Computed values

With HSE06 with spin–orbit coupling, we obtain for mobile electrons in cesium pertechnetate (Pnma, No. 62) (remark: The electrons are so heavy that they may hop rather than move in bands, which the calculation assumes) a Seebeck coefficient at 900 K and a carrier concentration of 1e+18 cm⁻³ of -840 μV/K, a Seebeck coefficient at 900 K and a carrier concentration of 1e+19 cm⁻³ of -642 μV/K, a Seebeck coefficient at 900 K and a carrier concentration of 1e+20 cm⁻³ of -444 μV/K and a Seebeck coefficient at 900 K and a carrier concentration of 1e+21 cm⁻³ of -246 μV/K.
Calculations on NaCuIn₂Se₄ (Aem2, No. 39) with PBEsol yield an optical reflectance for 589 nm light of 30.97 %, a real refractive index (589 nm) of 2.746, an imaginary part of the refractive index at 589 nm of 1.371, a real refractive index (193 nm) of 1.792 and an imaginary part of the refractive index at 193 nm of 1.800.